We ran r2SCAN on LiCu3TiTe4 [P-43m] and found that its magnetic moment is 0.00 μB/formula unit.

When CrCo3 [P-6m2] is calculated with r2SCAN, the magnetic moment is 4.19 μB/formula unit.

We ran r2SCAN on Sc4AlN4 [I4/m] and found that its magnetic moment is 0.00 μB/formula unit.

When Sr2RuRhO6 [R-3] is calculated with TPSS, the magnetic moment is 2.96 μB/formula unit.

We ran r2SCAN+rVV10 on CsLiTlVO4 [Cmc21] and found that its magnetic moment is 0.00 μB/formula unit.

When CrRu2Pb [R-3m] is calculated with WC, the magnetic moment is 0.00 μB/formula unit.

When P4Se2S2 [Cmc21] is calculated with r2SCAN+rVV10, the magnetic moment is 0.00 μB/formula unit.

We ran PBE on NaGd2F7 [Immm] and found that its magnetic moment is 0.00 μB/formula unit.

We ran r2SCAN on CsAuSb [Cmce] and found that its magnetic moment is 0.00 μB/formula unit.

When La5CuSb3 [P63/mcm] is calculated with PBEsol, the magnetic moment is 0.00 μB/formula unit.

We ran r2SCAN on Co8Pt16BP3 [P4mm] (remark: the magnetic order is undecided) and found that its magnetic moment is 0.00 μB/formula unit.

We ran r2SCAN+rVV10 on MoGa2 [Cmcm] and found that its magnetic moment is 0.00 μB/formula unit.

When BeGa2GeAs4 [I-42m] is calculated with r2SCAN+rVV10, the magnetic moment is 0.00 μB/formula unit.

We ran r2SCAN on Mg2Ni6BH [Fm-3m] and found that its magnetic moment is 0.00 μB/formula unit.

When CuAlI2Cl4 [I-42m] is calculated with r2SCAN+rVV10 (remark: the magnetic order is undecided), the magnetic moment is 0.23 μB/formula unit.

We ran HSEsol on HgInGaSnP4 [I-4] and found that its magnetic moment is 0.00 μB/formula unit.

We ran r2SCAN on Ba8Ta7O24 [P3m1] and found that its magnetic moment is 0.00 μB/formula unit.

When Fe2PtCo [Pmm2] is calculated with PBEsol (remark: another spin order may be lower), the magnetic moment is 7.26 μB/formula unit.

When Eu2NH2 [P-3m1] is calculated with r2SCAN (remark: the magnetic order is undecided), the magnetic moment is 0.00 μB/formula unit.

We ran r2SCAN-L on Y2CoTiO6 [R-3] (remark: another spin order may be lower) and found that its magnetic moment is 1.99 μB/formula unit.

When PbBeB2O5 [P21/c] is calculated with r2SCAN, the magnetic moment is 0.00 μB/formula unit.

When MgCe6Sn [P4/mmm] is calculated with r2SCAN (remark: another spin order may be lower), the magnetic moment is 8.52 μB/formula unit.

When CoIrAg [I4mm] is calculated with PBEsol (remark: another spin order may be lower), the magnetic moment is 1.68 μB/formula unit.

We ran r2SCAN+U on Cu2Fe3V(PO4)6 [P1] and found that its magnetic moment is 5.00 μB/formula unit.